| compound | symmetry | theory | result |
|---|---|---|---|
| Ba2PdHgO4 | P4/mmm | SevenNet-0 (machine-learned potential) | unit cell volume (8 atoms) 162.5 Å³ |
| Ra2LuCmO6 | Fm-3m | r²SCAN | unit cell volume 660.4 Å³; number of atoms in the cell 40 |